First-principles data

| Compound | Symmetry | Theory | Result |
|---|---|---|---|
| KRbInCuCl$_6$ | F$\bar{4}$3m, No. 216 | DFT-r2SCAN | unit cell volume (40 atoms) 1019 Å³ |
| Ta$_2$CuPtAl$_4$ | Cmmm, No. 65 | PET-OMat-S (machine-learned potential) | unit cell volume 252.4 Å³; number of formula units Z 2 |